AgMnPdO4 (Imma) by r2SCAN+U => shear modulus G 30.3 GPa, elastic modulus (E) 85.0 GPa, Poisson's ratio 0.40, density 6.52 g/cm³, bulk modulus (K) 147 GPa, AU 1.5
tetragonal SmPdSb2 (P4/nmm) by r²SCAN => shear modulus G 31.7 GPa, elastic modulus (E) 83.0 GPa, Poisson's ratio 0.31, density 8.57 g/cm³, bulk modulus (K) 73.1 GPa, AU 0.03